{"formula": "InSbSe", "sg": "Cm", "xc": "r²SCAN and r²SCAN+rVV10", "refractive indices for light polarised (at θ = 29° from z and φ = 180° from x)": 2.605, "refractive indices for light polarised (at θ = 61° from z and φ = 0° from x)": 2.728, "refractive indices for light polarised (along b)": 2.977}
{"formula": "IrTi2B2", "sg": "P4/mbm", "xc": "TPSS", "density of states within about 0.2 eV of the Fermi level [states/eV per atom]": 0.443}
{"formula": "Zn2PN3(100) [Cmc2_1] with a SiO2(101) [P4_12_12] overlayer", "xc": "r²SCAN+rVV10", "shortest distance across [Å]": 1.80}
{"formula": "Ta3YN6", "sg": "P2_1/m", "xc": "DFT-r2SCAN", "theoretical band gap [eV]": 0.84}
{"formula": "Al5Ga2P4As3", "sg": "R3m", "case": "+1.5% (10-10) biaxial strain", "xc": "PET-OMAD-S (machine-learned potential)", "energy relative to the unstrained cell [meV/atom]": 4.185, "mean in-plane stress, positive in tension [GPa]": 2.097}
{"formula": "TmFeO3", "sg": "Pnma", "xc": "r²SCAN+U", "bulk over shear modulus": 2.14, "longitudinal sound speed [km/s]": 6.27, "transverse sound speed [km/s]": 3.36, "mean sound speed [km/s]": 3.76, "Debye temperature [K]": 503, "minimum lattice thermal conductivity [W/(m K)]": 1.5, "observed": "longitudinal speed of sound = 6.2 km/s (from domain-wall velocity anomaly), transverse speed of sound = 3450 m/s (from domain-wall velocity plateau)"}
{"formula": "iridium", "sg": "R-3m", "xc": "DFT-r2SCAN", "absorption of a small sphere in water (400 to 700 nm) [μm²/μm³]": 6.2, "absorption of a small sphere in water (700 to 1350 nm) [μm²/μm³]": 2.3}
{"formula": "BiY6O12", "sg": "R-3", "xc": "DFT-r2SCAN", "shear modulus [GPa]": 72.7, "Young's modulus [GPa]": 188, "Poisson ratio": 0.29, "density [g/cm³]": 5.86, "hydrostatic bulk modulus [GPa]": 153, "universal anisotropy index": 0.05}
{"formula": "Ga2Sr3Se6", "sg": "I4/mmm", "xc": "LAK", "remark": "doubtful: it includes the strain energy of another functional's geometry", "energy of formation [eV per atom]": -1.35}
{"formula": "CsCuO", "sg": "Cmcm", "xc": "r²SCAN+rVV10", "rms displacement along one axis at 0 K (Cs) [Å]": 0.051, "rms displacement along one axis at 0 K (Cu) [Å]": 0.051, "rms displacement along one axis at 0 K (O) [Å]": 0.068}
{"formula": "InTm2Na3Se6", "sg": "C2/m", "case": "indium monovacancy", "xc": "r²SCAN+rVV10 with HSE06 band edges", "remark": "further charges may be stable; 4f levels left out", "transition level above valence band (+3/+2) [eV]": 0.19, "transition level below conduction band (+3/+2) [eV]": 2.01, "transition level above valence band (+2/+1) [eV]": 0.24, "transition level below conduction band (+2/+1) [eV]": 1.97, "transition level above valence band (+1/-2) [eV]": 0.82, "transition level below conduction band (+1/-2) [eV]": 1.38}
{"formula": "Zr3NiIr2GaAl2", "sg": "Amm2", "case": "(131) surface, ending in 2 Ir over 2 Zr", "xc": "DFT-r2SCAN", "work function [eV]": 4.25}
{"formula": "SnZnSc(010) slab", "sg": "Pnma", "case": "thickness t = 8.6 Å", "xc": "r²SCAN+D3(BJ)-ATM", "work function [eV]": 4.30}
{"formula": "InGa3O6", "sg": "P-1", "xc": "DFT-r2SCAN", "net moment [μB per atom]": 0.00}
{"formula": "CuCa2Sr", "sg": "P4/mmm", "xc": "DFT-r2SCAN", "cohesive energy [eV/atom]": 2.43, "density [g/cm³]": 2.80}
{"formula": "nickel(II) stannate", "sg": "R-3", "case": "[11-20] axis strained uniaxially by -0.75%", "xc": "rigid-ion Morse (force field)", "lowest optical phonon at the zone centre (negative if imaginary) [cm⁻¹]": 147.6}